MgCa5 (P-6m2, No. 187) by MS1 -> unit cell volume (Z = 1) 247.5 Å³
Al2Co2TaTi (Pm, No. 6) by PBEsol -> unit cell volume 81.68 Å³, number of formula units Z 1, volume per atom 13.61 Å³
CsCuHg2Cl8 (P-1) by r2SCAN+rVV10 -> unit cell volume 341.0 Å³, number of atoms in the cell 12, volume per atom 28.42 Å³
HfN (P63/mmc, No. 194) by LDA (remark: doubtful) -> unit cell volume 44.60 Å³, number of atoms in the cell 4
Zn3BiI3 (Pm) by r2SCAN -> unit cell volume (7 atoms) 249.5 Å³
Ni4Pt7 (P-1, No. 2) by r2SCAN (remark: doubtful) -> unit cell volume (11 atoms) 153.1 Å³
Ni2SeS (P-6m2) by CHGNet 0.3.0 (machine-learned potential) -> unit cell volume 57.03 Å³, number of formula units Z 1
ordered Ga0.5Al0.5N (Cm, No. 8) by PBEsol -> unit cell volume (24 atoms) 261.9 Å³
CsFeCr2O8 (C2/m) by r2SCAN+U -> unit cell volume 408.0 Å³, number of formula units Z 2
PbNb2O6 (C2/m) by LDA+U -> unit cell volume (18 atoms) 260.1 Å³
TiTa3 (Fm-3m, No. 225) by PET-OMAD-S (machine-learned potential) -> unit cell volume (16 atoms) 276.9 Å³, volume per atom 17.31 Å³
ZnPd5As (P4/mmm, No. 123) by r2SCAN+D3(BJ)-ATM -> unit cell volume 106.6 Å³, number of formula units Z 1
double perovskite RuYbBa2O6 by r2SCAN -> unit cell volume (Z = 4) 570.4 Å³, volume per atom 14.26 Å³
ordered NaGaS0.5Te1.5 (P3m1, No. 156) by HSE06+D3(BJ) -> unit cell volume 228.9 Å³, number of atoms in the cell 8
Nd2CuO4 (Cmce) by r2SCAN -> unit cell volume (Z = 4) 366.5 Å³
CoTi3Sn2P6O24 (P1, No. 1) by r2SCAN+U -> unit cell volume 469.4 Å³, number of atoms in the cell 36
GeBiTe2 (P2/m) by PBEsol -> unit cell volume 118.0 Å³, number of formula units Z 1, volume per atom 29.50 Å³
SnAgBr3 (P1, No. 1) by PBEsol -> unit cell volume 169.5 Å³, number of formula units Z 1
Ir3NiLa4 (Pm, No. 6) by r2SCAN -> unit cell volume (8 atoms) 236.0 Å³, volume per atom 29.49 Å³
Ga2Al3N3As2 (Imm2) by r2SCAN -> unit cell volume (20 atoms) 295.8 Å³
Sn5Au4 (Imm2, No. 44) by r2SCAN+rVV10 -> unit cell volume (18 atoms) 428.6 Å³
TiAu2Sn (P4/mmm) by PET-OMAD-S (machine-learned potential) -> unit cell volume (Z = 1) 71.11 Å³
SnMgCaO4 (P21/c, No. 14) by r2SCAN -> unit cell volume (56 atoms) 640.6 Å³
NaKO (P4/nmm, No. 129) by r2SCAN -> unit cell volume (Z = 2) 97.14 Å³